First-principles data

TiMnNi2Pt2Al2 [P-4m2] / r2SCAN + SOC / nickel orbital moment m_orb for S ∥ c: 0.023 Bohr magnetons
VPt2Ag [No. 123] / r2SCAN + SOC / orbital moment per V atom (M ∥ a): 0.044 Bohr magnetons
VCrRu [P4/nmm] / r2SCAN + SOC / vanadium orbital moment m_orb for S ∥ c: -0.007 Bohr magnetons / orbital moment per V atom (M ∥ a): -0.006 Bohr magnetons
Hf2MnAu [No. 123] / r2SCAN + SOC / manganese orbital moment m_orb for S ∥ c: -0.021 Bohr magnetons / orbital moment per Mn atom (M ∥ a): -0.013 Bohr magnetons
Zr6FeAg2 [No. 189] / r2SCAN + SOC / orbital magnetic moment of iron with spins along [120]: 0.019 Bohr magnetons
ScMoFe4 [F-43m] / r2SCAN + SOC / orbital moment per Sc atom (M ∥ a): -0.004 Bohr magnetons / orbital moment per Mo atom (M ∥ a): 0.049 Bohr magnetons / orbital moment per Fe atom (M ∥ a): 0.039 Bohr magnetons
Cu6FeTiSe8 [No. 111] / r2SCAN + SOC / titanium orbital moment m_orb for S ∥ c: -0.002 Bohr magnetons / orbital moment per Ti atom (M ∥ a): -0.005 Bohr magnetons
La2Co5Ga4 [No. 69] / r2SCAN + SOC / lanthanum orbital moment m_orb for S ∥ c: -0.001 Bohr magnetons
Ag6InF12 [R-3] / r2SCAN + SOC / silver orbital moment m_orb for S ∥ c: 0.076 Bohr magnetons / orbital moment per Ag atom (M ∥ a): 0.083 Bohr magnetons
Ag3MnS4 [No. 121] / r2SCAN + SOC / sulfur orbital moment m_orb for S ∥ c: -0.002 Bohr magnetons / orbital moment per S atom (M ∥ a): -0.002 Bohr magnetons
NiPd8Pt2 [C2/m] / r2SCAN + SOC / orbital magnetic moment of nickel with spins along [−0.30 0 1]: 0.080 Bohr magnetons / orbital magnetic moment of platinum with spins along [−0.30 0 1]: 0.145 Bohr magnetons / orbital moment μL of Pt for b-axis magnetisation: 0.138 Bohr magnetons
VNiIr2 [R-3m] / r2SCAN + SOC / iridium orbital moment m_orb for S ∥ c: 0.001 Bohr magnetons / orbital moment per Ir atom (M ∥ a): 0.002 Bohr magnetons
WMo2Cl12 [P-31m] / r2SCAN + SOC / molybdenum orbital moment m_orb for S ∥ c: -0.053 Bohr magnetons / orbital magnetic moment of molybdenum with spins along [1 −1 0]: -0.050 Bohr magnetons
Mn2FePt [I-4m2] / r2SCAN + SOC / iron orbital moment m_orb for S ∥ c: 0.056 Bohr magnetons / platinum orbital moment m_orb for S ∥ c: 0.037 Bohr magnetons / orbital moment per Pt atom (M ∥ a): 0.048 Bohr magnetons
Fe5Pt6Al [No. 65] / r2SCAN + SOC / aluminum orbital moment m_orb for S ∥ c: 0.000 Bohr magnetons
NbV2Au2 [No. 139] / r2SCAN + SOC / orbital magnetic moment of vanadium with spins along [110]: -0.040 Bohr magnetons / orbital magnetic moment of gold with spins along [110]: 0.008 Bohr magnetons / vanadium orbital moment m_orb for S ∥ c: -0.028 Bohr magnetons
Ti2CoIr9 [P4/mmm] / r2SCAN + SOC / titanium orbital moment m_orb for S ∥ c: -0.011 Bohr magnetons / orbital moment per Ti atom (M ∥ a): -0.003 Bohr magnetons
CrMnCoGa [No. 216] / r2SCAN + SOC / orbital moment per Cr atom (M ∥ a): -0.009 Bohr magnetons / orbital moment per Mn atom (M ∥ a): 0.008 Bohr magnetons / orbital moment per Co atom (M ∥ a): 0.036 Bohr magnetons
Zr2MnNi2 [No. 71] / r2SCAN + SOC / nickel orbital moment m_orb for S ∥ c: 0.024 Bohr magnetons / orbital moment μL of Zr for b-axis magnetisation: -0.002 Bohr magnetons / orbital moment μL of Ni for b-axis magnetisation: 0.025 Bohr magnetons
Ni3Pt2Au [No. 123] / r2SCAN + SOC / gold orbital moment m_orb for S ∥ c: 0.009 Bohr magnetons / orbital moment per Au atom (M ∥ a): 0.022 Bohr magnetons
VCoNiIr [No. 47] / r2SCAN + SOC / nickel orbital moment m_orb for S ∥ c: 0.004 Bohr magnetons
CoPtGa2 [No. 123] / r2SCAN + SOC / orbital moment per Co atom (M ∥ a): 0.045 Bohr magnetons / orbital moment per Pt atom (M ∥ a): 0.011 Bohr magnetons
NiPd2Au [P4/mmm] / r2SCAN + SOC / nickel orbital moment m_orb for S ∥ c: 0.098 Bohr magnetons / palladium orbital moment m_orb for S ∥ c: 0.005 Bohr magnetons / orbital moment μL of Ni for b-axis magnetisation: 0.080 Bohr magnetons / orbital moment μL of Pd for b-axis magnetisation: 0.005 Bohr magnetons
TiV2Pt9 [No. 123] / r2SCAN + SOC / vanadium orbital moment m_orb for S ∥ c: 0.022 Bohr magnetons / orbital moment per V atom (M ∥ a): 0.014 Bohr magnetons